[HSE06] AsAuO6Sr2 in C2/m, monoclinic, under biaxial strain of +1.5% in the (010) plane: a-axis lattice constant = 10.81 Å, cell parameter along the b axis = 5.213 Å, c-axis lattice parameter = 5.129 Å, ρ = 6.724 g/cm3, avg. NN distance rNN = 1.993 Å, shortest bond length from As to its first coordination sphere = 1.777 Å
[r2SCAN] Cu2Pd13 in P-1, triclinic: incompressibility = 181 GPa
[PBEsol] AsBe2Cs2P in P-6m2, hexagonal: frequency of the lowest Γ-point optical mode (negative values denote imaginary frequencies) = 41.47 cm^-1, average lattice thermal conductivity at 300 K = 7.865 W/m-K, lattice thermal conductivity perpendicular to the c axis at 300 K = 10.61 W/m-K, directionally averaged lattice thermal conductivity at 300 K without isotope scattering = 7.865 W/m-K
[r2SCAN] Si2Zr in Cmmm, orthorhombic: plasma frequency ωp = 3.70 eV, r.m.s. Fermi speed = 5.63 ×10⁵ m/s, resistivity–mean free path product (ρλ) = 22.1 ×10⁻¹⁶ Ω m², lowest free-carrier plasma energy = 2.77 eV, ħω_p (max) = 4.27 eV, electrical resistivity times electron mean free path (ρ·λ) for transport along the best axis = 17.6 ×10⁻¹⁶ Ω m²